Simulation summary

Ho6WO12 [R-3] was studied in DFT (r2SCAN), where its volume of the unit cell (hexagonal axes) equals 753.5 Å³ and its number of formula units Z equals 3.
Within PET-MAD-S 1.6 (machine-learned potential), InGa4P2As3 [Imm2] is found to have a volume of the unit cell of 454.9 Å³, a number of formula units Z of 2 and a volume per atom of 22.74 Å³.
AlB2-type NbB2 [P6/mmm] was studied in DFT (PBEsol), where its volume of the unit cell (3 atoms) equals 27.28 Å³.
Within r²SCAN+D3(BJ), W2NbS3Se3 [Cm] is found to have a volume of the unit cell (Z = 2) of 352.8 Å³ and a volume per atom of 19.60 Å³.
Within DFT (PBEsol), MgCd2Ge3As6 [C2] is found to have a volume of the unit cell (24 atoms) of 597.2 Å³.
Within DFT (PBEsol), RuCoSi2 [P21] is found to have a volume of the unit cell (8 atoms) of 94.98 Å³.
Within r²SCAN+rVV10, ScHf2Sn [Cmcm] is found to have a volume of the unit cell (16 atoms) of 369.3 Å³.
Within DFT (PBE), HfNb2GeO8 [Cm] is found to have a volume of the unit cell (Z = 2) of 344.2 Å³.
Within DFT (PBEsol), Sc3Ga2N5 [Immm] is found to have a volume of the unit cell of 209.4 Å³ and a number of formula units Z of 2.
SnSi2Ge3 [I-4m2] was studied in PET-OMAD-S (machine-learned potential), where its volume of the unit cell equals 281.3 Å³, its number of atoms in the cell equals 12 and its volume per atom equals 23.44 Å³.
Al2AsP [P-4m2] was studied in MACE-MPA-0+D3(BJ) (machine-learned potential), where its volume of the unit cell equals 85.46 Å³, its number of formula units Z equals 1 and its volume per atom equals 21.37 Å³.
Within BEEF-vdW, LiBC7 [Pnma] is found to have a volume of the unit cell of 333.7 Å³, a number of atoms in the cell of 36 and a volume per atom of 9.270 Å³.